Task: estimate the r2SCAN result for Re6P13 in R-3, no. 148.
Answer: mean Bader basin volume (Re) 14.7 Å³ and mean Bader basin volume (P) 16.1 Å³

Task: estimate the r2SCAN result for TiNb12In3 in Pmmm.
Answer: mean Bader basin volume (Ti) 11.9 Å³, mean Bader basin volume (Nb) 18.4 Å³ and mean Bader basin volume (In) 21.0 Å³

Q: What does r2SCAN give for Ta13W3 in Amm2, no. 38?
A: The mean Bader basin volume (Ta) is 17.2 Å³ and the mean Bader basin volume (W) is 19.4 Å³.

Task: estimate the r2SCAN result for Nb3Ru4Sn in Pmma, no. 51.
Answer: mean Bader basin volume (Nb) 13.2 Å³, mean Bader basin volume (Ru) 17.9 Å³ and mean Bader basin volume (Sn) 16.1 Å³

Q: What does r2SCAN+U give for KLi3Mn4F12 in Im-3, no. 204?
A: The mean Bader basin volume (K) is 16.5 Å³, the mean Bader basin volume (Li) is 3.5 Å³, the mean Bader basin volume (Mn) is 9.8 Å³ and the mean Bader basin volume (F) is 14.6 Å³.

Q: What does r2SCAN give for Ba4Sr5Ca2 in C2/m?
A: The mean Bader basin volume (Ba) is 55.3 Å³, the mean Bader basin volume (Sr) is 56.0 Å³ and the mean Bader basin volume (Ca) is 67.2 Å³.

Task: estimate the r2SCAN result for YSiBO5 in P3_121, no. 152.
Answer: mean Bader basin volume (Y) 12.6 Å³, mean Bader basin volume (Si) 2.8 Å³, mean Bader basin volume (B) 1.1 Å³ and mean Bader basin volume (O) 13.4 Å³

Task: estimate the r2SCAN+rVV10 result for ZrAtBr2 in Ama2, no. 40.
Answer: mean Bader basin volume (Zr) 14.7 Å³, mean Bader basin volume (At) 49.8 Å³ and mean Bader basin volume (Br) 36.5 Å³

Q: What does r2SCAN give for Y2TiNbSi2 in P-4m2?
A: The mean Bader basin volume (Y) is 17.2 Å³, the mean Bader basin volume (Ti) is 12.1 Å³, the mean Bader basin volume (Nb) is 19.6 Å³ and the mean Bader basin volume (Si) is 29.0 Å³.

Task: estimate the r2SCAN result for Li2HfN2 in P-3m1, no. 164.
Answer: mean Bader basin volume (Li) 2.9 Å³, mean Bader basin volume (Hf) 10.5 Å³ and mean Bader basin volume (N) 16.5 Å³

Q: What does r2SCAN+rVV10 give for Hf3Te4 in C2/m, no. 12?
A: The mean Bader basin volume (Hf) is 16.1 Å³ and the mean Bader basin volume (Te) is 33.9 Å³.

Task: estimate the r2SCAN+U result for tetragonal MgMn2O4.
Answer: mean Bader basin volume (Mg) 5.3 Å³, mean Bader basin volume (Mn) 8.0 Å³ and mean Bader basin volume (O) 13.8 Å³